DFT results

Task: estimate the hybrid DFT (HSE06) result for ScIr2Ga [Fm-3m] (-2% biaxial strain in the (110) plane) (remark: without LO-TO splitting).
Answer: highest-frequency Γ mode without LO–TO splitting 322 cm⁻¹

Task: estimate the DFT-LDA result for Cs2AgCoCl6 [P-3m1] (remark: without LO-TO splitting).
Answer: highest-frequency Γ mode without LO–TO splitting 333 cm⁻¹

Task: estimate the PET-OMat-S (machine-learned potential) result for Mo2N [I4_1/amd] (remark: without LO-TO splitting).
Answer: highest-frequency Γ mode without LO–TO splitting 502 cm⁻¹

Task: estimate the DFT (PBEsol) result for CaMgTl2BrCl5 [P1] (external pressure of 4 GPa) (remark: without LO-TO splitting).
Answer: highest-frequency Γ mode without LO–TO splitting 350 cm⁻¹